Simulation summary

Compound	Symmetry	Case	Method	Result
Zr3C2	P-3m1	-	r²SCAN	principal component of the electric field gradient at the carbon site 0.63 ×10²¹ V/m²; electric field gradient asymmetry η at the carbon nucleus 0.00
Cd2Pb2BiAs3	C2	on the lattice of Cd2Sn2BiAs3	PBEsol	calculated band-gap energy 0.00 eV
Sn6SiO8	F-43m	-	r²SCAN	G-modulus 22 GPa; Young's modulus 56 GPa
CaYB12	P4/mmm	-	r²SCAN	principal component of the electric field gradient at the calcium site 0.08 ×10²¹ V/m²; electric field gradient asymmetry η at the calcium nucleus 0.00; modulus of the calcium nuclear quadrupole coupling e²Qq/h 0.078 MHz; highest-frequency Ca NQR line 0.017 MHz; principal component of the electric field gradient at the yttrium site -0.04 ×10²¹ V/m²; electric field gradient asymmetry η at the yttrium nucleus 0.00